| crystal | symmetry | functional | average volume per atom [Å^3/atom] |
|---|---|---|---|
| Cd$_{3}$Na$_{2}$Pb | P6$_{3}$/mmc, #194 | DFT (r2SCAN) | 26 |